Simulation summary

With r²SCAN, we obtain for Pm$_{2}$ScRhO$_{6}$ (P2$_{1}$/c) an electron effective mass of 1.20 electron masses. With LDA, we obtain for Mo$_{2}$Co$_{3}$Al (P4/mmm) (remark: doubtful: it includes the strain energy of another functional's geometry) a formation energy of -0.3 eV per atom. Calculations on LiSrLaTeO$_{6}$ (F$\bar{4}$3m) with HSE06 yield a computed band gap of 5.5 eV. With r²SCAN, we obtain for Sr$_{2}$Pt$_{3}$GeSi$_{4}$ (P$\bar{4}$m2) a width of hyperbolic range of 0.00 eV and a mean interband ε2 from 800 to 2500 nm of 36. With r²SCAN, we obtain for U$_{2}$ReGe$_{10}$ (P4/mmm) a density of 9.45 g/cm³, an energy above competing phases of 149 meV/atom, a cohesive energy of 4.45 eV/atom and a states at Fermi level of 0.51 per eV per atom. Calculations on GaAl$_{3}$N$_{4}$ (R$\bar{3}$m) (-1.5% [1$\bar{1}$00] uniaxial strain) with r²SCAN yield a lowest optical phonon at the zone centre (negative if imaginary) of 151.4 cm⁻¹, a mean lattice thermal conductivity at 300 K of 23.05 W/(m K), a lattice thermal conductivity across the c axis at 300 K of 27.58 W/(m K), a lattice thermal conductivity along the c axis at 300 K of 14.00 W/(m K) and a mean lattice thermal conductivity at 300 K with a single isotope of each element of 23.22 W/(m K). With r²SCAN+rVV10, we obtain for Ca$_{3}$As$_{2}$ (R$\bar{3}$c) an electron effective mass of 0.25 electron masses. Calculations on C$_{11}$H$_{11}$F$_{3}$N$_{2}$O$_{4}$S (P$\bar{1}$) with r²SCAN with spin–orbit coupling yield a valence spin splitting of 0.00 meV, a valence spin splitting coefficient α of 0.00 eV Å, a conduction spin splitting of 0.00 meV and a conduction spin splitting coefficient α of 0.00 eV Å. With r²SCAN with spin–orbit coupling, we obtain for electron carriers in orthorhombic Ca$_{2}$Ge (remark: The undoped crystal's own electrons and holes change the coefficient by 10 μV/K or more up to 10¹⁸ per cm³ at 600 K and up to 10¹⁹ at 900 K, and the second set's often at heavier doping and lower temperature too. Those values hang on the gap, and on giving electrons and holes the same relaxation time. r2SCAN usually makes a gap too narrow. HSE06 gives these bands a gap of 0.74 eV) a highest power factor over relaxation time (with a coefficient of at least 100 microvolt per K, 300 K) of 3.5 ×10¹⁰ W/(m K² s) and a highest power factor over relaxation time (with a coefficient of at least 100 microvolt per K, 600 K) of 26 ×10¹⁰ W/(m K² s). With r²SCAN, we obtain for V$_{3}$Ru$_{2}$ (P4/mmm) a log moment slope with log volume of 4.90 and a hydrostatic bulk modulus of 246 GPa. With r²SCAN+U, we obtain for Sr$_{2}$CoHfO$_{6}$ (Fm$\bar{3}$m) a mean Bader charge (Sr) of 1.63 e, a mean Bader charge (Co) of 1.75 e, a mean Bader charge (Hf) of 2.62 e and a mean Bader charge (O) of -1.27 e. Calculations on La4RhIrSe2 (P2/m) with r²SCAN+rVV10 yield a mean Bader charge (La) of 1.54 e, a mean Bader charge (Rh) of -1.65 e, a mean Bader charge (Ir) of -1.81 e and a mean Bader charge (Se) of -1.34 e. Calculations on Pr3Tb3Al2Br6 (Fmmm) with r²SCAN+rVV10 yield a formation energy of -1.4 eV per atom. With r²SCAN, we obtain for V$_{3}$Rh on top of CdS (000$\bar{1}$) an interface energy of 0.54 J/m². Calculations on Si$_{26.1}$Al$_{13.5}$O$_{36.2}$N$_{24.2}$ glass with r²SCAN+rVV10 (remark: a learned potential made the glass) yield a Cahill-Pohl minimum thermal conductivity at 300 K of 1.4 W/(m K), a Cahill-Pohl minimum thermal conductivity at high temperature of 1.9 W/(m K), a longitudinal speed of sound of 8.07 km/s and a transverse speed of sound of 4.67 km/s. With HSE06, we obtain for Ag2ZnGeTe4 (I-4) a computed least direct gap of 0.92 eV, a density of 5.83 g/cm³ and an energy above competing phases of -14 meV/atom. With r²SCAN, we obtain for Mn$_{2}$CoGaC (P4/mmm) a unscreened plasma energy of free electrons of 4.01 eV, a least unscreened plasma energy over polarisations of 3.69 eV, a lowest plasmon of 16.50 eV, a plasmonic quality −ε1/ε2 at 633 nm of 0.00, a sunlight absorbed by an opaque piece of 48 % and a daylight through a 10 nm film of 41 %. With HSE06, we obtain for C$_{4}$H$_{10}$CuN$_{12}$ (P2$_{1}$/c) a sizes of the largest moments within atomic spheres (Cu) of 0.71 μB. Calculations on Au8In2Sn (Immm) with r²SCAN yield a field gradient Vzz (In) of -6.39 ×10²¹ V/m², a field gradient's asymmetry (In) of 0.21, a quadrupole coupling size (In) of 119 MHz, a highest NQR line (In) of 19.8 MHz, a field gradient Vzz (Sn) of 6.04 ×10²¹ V/m² and a field gradient's asymmetry (Sn) of 0.28. Calculations on CaAu$_{2}$Al$_{4}$Si (P4/nmm) with r²SCAN yield a field gradient Vzz (Ca) of 2.11 ×10²¹ V/m², a field gradient's asymmetry (Ca) of 0.00, a quadrupole coupling size (Ca) of 2.08 MHz, a highest NQR line (Ca) of 0.446 MHz, a field gradient Vzz (Al) of 1.17 ×10²¹ V/m² and a field gradient's asymmetry (Al) of 0.30. With r²SCAN, we obtain for Ti$_{5}$Ge$_{3}$ (P6$_{3}$/mcm) a shear modulus of 89 GPa and a Young's modulus of 219 GPa. With r²SCAN+rVV10 with HSE06 band edges, we obtain for P-site Se in orthorhombic SiP (Cmc2$_{1}$) (position 4a, x/a = 0, y/b = 0.0, z/c = 0.64) (remark: further charges may be stable) a transition level above valence band (+1/-1) of 1.59 eV and a transition level below conduction band (+1/-1) of 0.28 eV. With r²SCAN, we obtain for La$_{7}$Sn$_{3}$N$_{2}$ (Cmmm) a reflectance (450 nm) of 45 %, a reflectance (550 nm) of 46 %, a reflectance (633 nm) of 47 % and a reflectance (650 nm) of 47 %. Calculations on LaFe$_{2}$Ge$_{2}$ (I4/mmm) with r²SCAN yield a plasma frequency of 3.61 eV, a rms Fermi velocity of 3.92 ×10⁵ m/s, a resistivity times mean free path of 18.5 ×10⁻¹⁶ Ω m², a lowest plasma frequency of 3.49 eV, a highest plasma frequency of 3.84 eV and a resistivity times mean free path along best axis of 16.8 ×10⁻¹⁶ Ω m².